DFT results

Formula & Space group & Functional & Result \\
\hline
Rb$_2$PbHfS$_4$ & C2/c, #15 & r2SCAN+rVV10 & rubidium electric field gradient (V$_{zz}$) -6.05 ×10²¹ V/m²; quadrupole asymmetry parameter for rubidium 0.80; Rb NQCC (absolute value) 19.5 MHz; highest NQR transition frequency for Rb 10.7 MHz; lead electric field gradient (V$_{zz}$) 2.94 ×10²¹ V/m²; quadrupole asymmetry parameter for lead 0.49 \\
Ca$_2$CdSnCl$_8$ & P2/m, #10 & r2SCAN+rVV10 & tin electric field gradient (V$_{zz}$) 2.77 ×10²¹ V/m²; quadrupole asymmetry parameter for tin 0.60 \\
CsInO2 & I-42d & DFT (r2SCAN) & cesium electric field gradient (V$_{zz}$) 5.77 ×10²¹ V/m²; quadrupole asymmetry parameter for cesium 0.00; Cs NQCC (absolute value) 0.479 MHz; highest NQR transition frequency for Cs 0.103 MHz; indium electric field gradient (V$_{zz}$) 5.71 ×10²¹ V/m²; quadrupole asymmetry parameter for indium 0.00 \\
NaSmS$_2$ & R$\bar{3}$m, #166 & DFT (r2SCAN) & sodium electric field gradient (V$_{zz}$) -0.064 ×10²¹ V/m²; quadrupole asymmetry parameter for sodium 0.00; Na NQCC (absolute value) 0.161 MHz; highest NQR transition frequency for Na 0.081 MHz; sulfur electric field gradient (V$_{zz}$) -0.034 ×10²¹ V/m²; quadrupole asymmetry parameter for sulfur 0.00 \\